Simulation summary

## CaAl₄As₄Se [R3m]
GGA-PBEsol results
lowest optical phonon at the zone centre (negative if imaginary): -27.84 cm⁻¹

## ordered In₀.₅GaAl₀.₅O₃ [R3̄]
GGA-PBEsol results
lowest optical phonon at the zone centre (negative if imaginary): 112.9 cm⁻¹

## HfVSe₄ [P2/m]
rVV10 results
lowest optical phonon at the zone centre (negative if imaginary): 75.70 cm⁻¹

## Mg₃STe₂ [P3̄m1]
r²SCAN results
lowest optical phonon at the zone centre (negative if imaginary): 66.83 cm⁻¹